Cs2ZnTiTe4 [I-42m, #121] by r²SCAN+SOC -> unit cell volume 605.5 Å³, number of atoms in the cell 16, volume per atom 37.85 Å³
In4GaAs4Sb [R3m, #160] by GGA-PBEsol -> unit cell volume (hexagonal axes, 30 atoms) 847.7 Å³, volume per atom 28.26 Å³